Calculated properties

r2SCAN+rVV10 gives Na3ScSb2Se6 (C2/m) a me* of 0.50 m_e.
DFT-PBEsol gives MgSnF6 (P312) a me* of 0.61 m_e.
r2SCAN+rVV10 gives orthorhombic BaCaZnTe3 (Cmcm) a me* of 0.38 m_e.
TM predicts that triclinic Ba4C2N4Br2ICl (P1) has a me* of 0.48 m_e.
DFT (LDA) predicts that tetragonal AlPSe4 (I-4) has a me* of 0.49 m_e.
DFT (LDA) gives hexagonal Al3PAs2 (P6_3mc) a me* of 0.37 m_e.
DFT-r2SCAN predicts that SrSbO2Br (Cmcm) has a me* of 0.70 m_e.
r2SCAN+U+rVV10 gives KCdCo2Cl8 (P-1) a me* of 14.00 m_e.
r2SCAN+rVV10 gives monoclinic RbK3In2Cl6 (C2/m) a me* of 0.89 m_e.
DFT-r2SCAN gives tetragonal LiAl2PN4 (I-42m) a me* of 0.41 m_e.
DFT-r2SCAN predicts that orthorhombic Cs3H2F (Cmmm) has a me* of 0.51 m_e.
WC gives rhombohedral In3Al2P4Sb (R3m) a me* of 0.08 m_e.